Computed values

PBEsol run on MgAl₂O₄ (Cmce) finished: conventional cell volume = 288.2 Å³, number of atoms in the cell = 28, volume per atom = 10.29 Å³
LDA run on SrTiO₃ (P4mm) finished: conventional cell volume = 57.58 Å³, number of formula units Z = 1
r²SCAN+SOC run on RhCd₂Zn₃ (P4/mmm) finished: conventional cell volume (6 atoms) = 97.05 Å³
SevenNet-l3i5+D3(BJ) (machine-learned potential) run on SnCl4 (P2/c) finished: conventional cell volume = 272.7 Å³, number of formula units Z = 2
PET-OMat-S (machine-learned potential) run on CoNiCuGa₂ (P3m1) finished: conventional cell volume (5 atoms) = 67.75 Å³
PBEsol run on perovskite MgCoH₃ finished: conventional cell volume (5 atoms) = 34.75 Å³, volume per atom = 6.950 Å³
r²SCAN run on wurtzstannite Cu₂CdGeS₄ finished: conventional cell volume = 316.3 Å³, number of formula units Z = 2
r²SCAN run on Sn₃As₂S₆ (P3̄) finished: conventional cell volume = 281.5 Å³, number of atoms in the cell = 11
r²SCAN run on ScMn₆Sn₆ (P6/mmm) finished: conventional cell volume = 243.5 Å³, number of atoms in the cell = 13
r²SCAN run on BiCu₃O₆ (Cmmm) finished: conventional cell volume = 223.8 Å³, number of atoms in the cell = 20
PET-OMat-S (machine-learned potential) run on CaHfO3 (R-3) finished: conventional cell volume (hexagonal axes) = 412.7 Å³, number of formula units Z = 6
PBE run on pyrite-type CoSe₂ finished: conventional cell volume = 198.5 Å³, number of atoms in the cell = 12
LDA run on ZrPt₂Si₃ (Pmc2₁) finished: conventional cell volume (Z = 2) = 189.5 Å³, volume per atom = 15.80 Å³
r²SCAN run on layered antiperovskite Li₇O₂Br₃ (I4/mmm) finished: conventional cell volume = 334.1 Å³, number of formula units Z = 2, volume per atom = 13.92 Å³
r²SCAN+rVV10 run on KCu₂VSe₄ (Ama2) finished: conventional cell volume = 766.1 Å³, number of formula units Z = 4
AM05 run on BAl₂InN₃P (Amm2) finished: conventional cell volume (Z = 2) = 197.6 Å³, volume per atom = 12.35 Å³
PBE run on Sc₅Be₆Si₆ (P3̄1m) finished: conventional cell volume = 255.7 Å³, number of formula units Z = 1
r²SCAN run on La₂YAu₂ (P4/mbm) finished: conventional cell volume (Z = 2) = 282.3 Å³, volume per atom = 28.23 Å³
PBE+U run on KTl2MnF6 (P-1) finished: conventional cell volume = 186.8 Å³, number of formula units Z = 1
PBEsol run on α-PbF₂ finished: conventional cell volume = 189.8 Å³, number of formula units Z = 4, volume per atom = 15.81 Å³
r²SCAN run on CoRh₂Se₆ (C2/m) finished: conventional cell volume (18 atoms) = 334.8 Å³, volume per atom = 18.60 Å³
r²SCAN+rVV10 run on ordered InAs₀.₇₅P₀.₂₅ (P4̄3m) finished: conventional cell volume (8 atoms) = 219.4 Å³
PBEsol run on PdTe₅ (C2/m) (remark: doubtful: it relaxed to a cell whose proportions differ from the given one's by over 8%) finished: conventional cell volume = 329.2 Å³, number of formula units Z = 2, volume per atom = 27.44 Å³
r²SCAN run on LiV₂Os (F4̄3m) finished: conventional cell volume (Z = 4) = 208.0 Å³
PBEsol run on Hf₂TeSe (P6̄m2) finished: conventional cell volume = 82.18 Å³, number of formula units Z = 1
PET-OMAD-S (machine-learned potential) run on tetragonal CsAgCl₂ finished: conventional cell volume = 239.5 Å³, number of formula units Z = 2
PBE+U run on BaLaCr2O6 (Pmn21) finished: conventional cell volume = 247.6 Å³, number of formula units Z = 2, volume per atom = 12.38 Å³
vdW-DF-cx run on ordered CuGa₀.₅Al₀.₅Se₂ (I4̄2m) finished: conventional cell volume (16 atoms) = 354.0 Å³, volume per atom = 22.13 Å³
r²SCAN run on TaV₂N₃ (I4/mmm) finished: conventional cell volume (Z = 2) = 114.3 Å³
r²SCAN run on CCTO (CaCu₃Ti₄O₁₂) finished: conventional cell volume = 403.2 Å³, number of formula units Z = 2, volume per atom = 10.08 Å³
r²SCAN run on SeO2 (Ima2) (remark: doubtful: it relaxed to a cell whose proportions differ from the given one's by over 8%) finished: conventional cell volume (24 atoms) = 410.8 Å³, volume per atom = 17.12 Å³
r²SCAN run on Sr5Rh2Pd2Ge4H5F (I-4m2) finished: conventional cell volume = 692.4 Å³, number of atoms in the cell = 38